Computed values

PbxMg1−xSe (x = 0.489) (Fm-3m), substitutionally disordered alloy | r²SCAN+rVV10 | mixing enthalpy ΔH_mix 63.1 meV per atom | regular solution parameter Ω 0.505 eV per shared site | theoretical density 6.47 g/cc | volume expansion relative to Vegard's rule 2.0 %
HfCoRhCu (Pmmm) | r2SCAN | saturation magnetisation μ_0M_s 0.17 T | spin polarization at the Fermi level -82 %
Sr2YFe2AlO7 (Ima2) | r²SCAN+U | theoretical density 4.91 g/cc
chalcopyrite MgSiP2 (I-42d), (116) surface | r2SCAN | E_surf 1.1 J m-2
orthorhombic PtSi(100)/orthorhombic MoO3(100) interface | r²SCAN+rVV10 (remark: this method failed a lab check: work of separation) | work of separation 1.24 J m-2
SC16 gallium monoarsenide, +3% [001] uniaxial strain, lateral dimensions fixed | r2SCAN | softest optical mode frequency at q = 0 (negative if unstable) 70.45 cm-1
BaAl2Te4 (I4/m) | r²SCAN+rVV10 | electric field gradient Vzz at Ba 14.0 ×10²¹ V/m² | EFG asymmetry parameter η at the Ba site 0.00 | modulus of the barium nuclear quadrupole coupling e²Qq/h 79.6 MHz | highest nuclear quadrupole resonance frequency of barium 39.8 MHz | electric field gradient Vzz at Al 0.017 ×10²¹ V/m² | EFG asymmetry parameter η at the Al site 0.00
bcc wolfram, dilute Pt impurity | r2SCAN (remark: it replaces W) | ΔH_sol (elemental solute reference) 1.03 eV | enthalpy of dissolution per solute atom at saturation 1.55 eV | solute relaxation volume -0.2 Å³ per solute atom | E_bind of the solute with its most strongly bound neighboring vacancy 0.82 eV